First-principles data

tetragonal Cu6CdFe2Sn3S12 (I-4) / r2SCAN / cell volume (Z = 2) 970.1 Å³